Calculated properties

Li6Mg6GaAlP8 (F-43m), gap: own, wavelength: 1030, thickness: 500
functional: r2SCAN with independent particles and r2SCANh's gap, at 1030 nm
refractive index n at 1030 nm (below the direct band gap): 2.58
birefringence at 1030 nm (if below the direct band gap): 0.000